Simulation summary

According to r²SCAN+U, LiCrSiO4 (No. 63) has an E_form of -2.7 eV/atom. According to GW (G₀W₀@HSE06), Ag2HgSiTe4 (I-42m) has a calculated lowest direct bandgap of 0.88 eV, a Z_VBM of 0.76, a Z_CBM of 0.78, a calculated electronic band gap Eg with SOC included of 0.70 eV and a calculated minimum direct band gap with spin-orbit coupling of 0.70 eV. According to r²SCAN shifted to the HSE06 gap, Tl2NiNp3O12 (C2/m) has a 589 nm refractive index along an indicatrix axis inclined at 18° to a of 2.26, an index of refraction at 589 nm for light polarized 13° from the c-axis of 2.28 and a refractive index nb at 589 nm of 2.31. At the DFT (r2SCAN) level, Y3SiO (No. 62) shows a K0 of 88 GPa.